Simulation summary

- NaCu4Se3S [P3m1, #156]: DFT (r2SCAN) unit cell volume 168.5 Å³, number of formula units Z 1, volume per atom 18.73 Å³
- Sn2Pb3Se2Te3 [R3m, #160]: revPBE0 unit cell volume (hexagonal axes, Z = 3) 963.2 Å³, volume per atom 32.11 Å³
- Cr2SbS2 [P2_1/m, #11]: DFT (r2SCAN) unit cell volume (10 atoms) 198.5 Å³, volume per atom 19.85 Å³
- LaCoInGa [Cmmm, #65]: vdW-DF unit cell volume (16 atoms) 368.5 Å³, volume per atom 23.03 Å³
- MgCr2C [P6_3/mmc, #194]: DFT (PBEsol) unit cell volume 95.04 Å³, number of formula units Z 2
- Ti3Pt3GeSi2 [P-62m, #189]: DFT (PBE) unit cell volume (Z = 1) 139.2 Å³
- PtHg [P4/mmm, #123]: HSEsol unit cell volume (2 atoms) 33.98 Å³, volume per atom 16.99 Å³
- rhombohedral Sb [R-3m, #166]: PET-MAD-S 1.6 (machine-learned potential) unit cell volume (hexagonal axes) 190.2 Å³, number of atoms in the cell 6
- LiZnSbO4 [Imma]: DFT (r2SCAN) unit cell volume (Z = 4) 320.9 Å³
- Sr2Pt2InSi [P4mm]: PET-OMat-S (machine-learned potential) unit cell volume (6 atoms) 159.0 Å³
- Ba2AlSn3 [Cm]: DFT (r2SCAN) unit cell volume (Z = 2) 413.2 Å³, volume per atom 34.43 Å³
- Mg3Zn2Se2Te3 [Imm2, #44]: DFT (PBEsol) unit cell volume 569.3 Å³, number of formula units Z 2, volume per atom 28.47 Å³
- Sr2Pt2Cd [Immm]: PET-OMat-S (machine-learned potential) unit cell volume 256.1 Å³, number of formula units Z 2
- Mg2Sc2SbN5 [P-1, #2]: r2SCAN+rVV10 unit cell volume 218.2 Å³, number of atoms in the cell 20
- Pd2Co3Pt2Ni [I-4m2, #119]: DFT (r2SCAN) unit cell volume (16 atoms) 212.1 Å³, volume per atom 13.26 Å³
- SrTi2B2O7 [R32]: SevenNet-0 (machine-learned potential) unit cell volume (hexagonal axes, Z = 3) 582.2 Å³
- MnFe4Hg [Cmcm]: DFT (r2SCAN) unit cell volume 678.2 Å³, number of atoms in the cell 48
- MgTe [P6422]: r2SCAN+rVV10 unit cell volume 178.0 Å³, number of formula units Z 3
- CoPd2IrGe8 [C2, #5]: DFT (PBEsol) unit cell volume (24 atoms) 385.4 Å³
- CaCu4Si3 [P4/mmm, #123]: DFT (r2SCAN) unit cell volume (Z = 1) 121.0 Å³, volume per atom 15.13 Å³
- SrCuOTe [Cmcm]: DFT (PBE) (remark: doubtful: it relaxed to a cell whose proportions differ from the given one's by over 8%) unit cell volume (16 atoms) 404.0 Å³
- Ta7Cr [R-3m]: DFT (PBEsol) unit cell volume (hexagonal axes, 24 atoms) 405.0 Å³
- Ga8O5(BO4)(BO3)3 [Cm, #8]: r2SCAN+rVV10 unit cell volume 672.6 Å³, number of formula units Z 2
- In2V2O7 [Fd-3m, #227]: r2SCAN+U unit cell volume (88 atoms) 953.9 Å³
- InTaS2 [P-6m2, #187]: DFT (r2SCAN) unit cell volume (4 atoms) 83.68 Å³, volume per atom 20.92 Å³
- Cu4LiAl [C2/m, #12]: DFT (r2SCAN) unit cell volume 144.5 Å³, number of formula units Z 2, volume per atom 12.04 Å³
- Mg4RhIrSi2 [P-6m2, #187]: DFT (r2SCAN) unit cell volume (Z = 1) 133.1 Å³
- Pd12SnBiAs2 [P2/m]: DFT (PBEsol) unit cell volume (16 atoms) 249.6 Å³
- SnC3 [P-6m2, #187]: PET-OMat-S+D3(BJ) (machine-learned potential) unit cell volume (4 atoms) 62.02 Å³
- Be2AlF7 [P2_1, #4]: r2SCAN+rVV10 unit cell volume (20 atoms) 232.2 Å³
- Ba5Ge4S3 [P21/m]: DFT (r2SCAN) unit cell volume 786.7 Å³, number of atoms in the cell 24
- C3H20N4Se10 [Fmm2]: r2SCAN+D3(BJ) unit cell volume 2281 Å³, number of formula units Z 4, volume per atom 15.41 Å³